formula & symmetry & system & functional & remark & result \\
\hline
Pb2RaBaF8 & P4/mmm, #123 & - & PBE0-1/3+SOC & - & K_0 65 GPa \\
InNb2B & R-3m, #166 & - & DFT (r2SCAN) & - & Im ε_inter at ħω = 0.5 eV 56; Im ε_inter at ħω = 0.75 eV 45; Im ε_inter at ħω = 1 eV 32; Im ε_inter at ħω = 1.25 eV 27; Im ε_inter at ħω = 1.5 eV 25; Im ε_inter at ħω = 2 eV 20 \\
MgIr3B4 & Cmcm & - & DFT (r2SCAN) & - & L* 73; redness (a*) -2; CIELAB b* -2; CIE 1976 a,b chroma 2 \\
Fe3C-type Pd3Si & - & - & DFT (r2SCAN) & - & second-order elastic constant C44 63.6 GPa; second-order elastic constant C55 54.2 GPa; second-order elastic constant C66 69.0 GPa \\
InZnCsP2 & C2/m, #12 & (1 0 0) facet, 13.3 Å thick layer & DFT (LDA) & - & valence band maximum below the vacuum level 3.77 eV \\
TiW(100) [bcc (100)]/platinum(100) & - & - & r2SCAN+rVV10 & - & work of separation W_sep 5.78 J m-2; minimum distance across the interface d_min 2.36 Å; contact potential -1.85 eV \\
SrGeF6 & R-3, #148 & (01-12) facet, F termination above 2 F & DFT (r2SCAN) & - & out-of-plane displacement of outer fluorine atoms (positive away from the slab centre) -0.21 Å \\
Al4Nb3Ti2 & C2/m, #12 & - & DFT (r2SCAN) & - & calculated band gap 0.00 eV \\
Y3Pt4In7 & C2/m & - & DFT (r2SCAN) & - & resistivity–mean free path product along the worst axis 44.9 ×10⁻¹⁶ Ω m² \\
NaCsGeF6 & Pbcm, #57 & - & r2SCAN shifted to the HSE06 gap & - & refractive index n_a at 589 nm 1.42; refractive index n_b at 589 nm 1.42; c-axis refractive index at 589 nm 1.43 \\
GaRh2Ce2 & C2/c, #15 & - & DFT (r2SCAN) & - & EFG tensor eigenvalue V_zz for Rh 19.0 ×10²¹ V/m²; η_Q(Rh) 0.35; EFG tensor eigenvalue V_zz for Ga -4.84 ×10²¹ V/m²; η_Q(Ga) 0.01; Ga quadrupolar coupling constant C_Q (absolute value) 20.0 MHz; highest zero-field quadrupole resonance frequency of the Ga nuclei 10.0 MHz \\
Hg2Rb3Cl2F5 & I4/mmm, #139 & - & DFT (r2SCAN) & - & nearest-neighbour Hg–F distance 2.23 Å; nearest-neighbour Hg–Cl distance 2.52 Å; nearest-neighbour Rb–F distance 3.01 Å \\
InAu5La & P4/nmm, #129 & - & DFT (r2SCAN) & - & L* 82; redness (a*) 1; CIELAB b* 6; CIE 1976 a,b chroma 6 \\
AlWTaTi & Pmmm, #47 & - & r2SCAN+SOC & - & calculated band gap 0.00 eV \\
Cd2SrRb2O4 & C2/m, #12 & - & DFT (PBEsol) & - & K_0 47 GPa \\
amorphous Ta2O5-doped HfO2 (17 mol% Ta2O5) & - & - & r2SCAN+rVV10 & a learned potential made the glass & density (d) 9.100 g cm⁻³; elastic modulus (E) 142.437 GPa; ⟨CN_cation⟩ 6.385; average bond distance 2.074 Å; formation energy -3.507 eV atom⁻¹ \\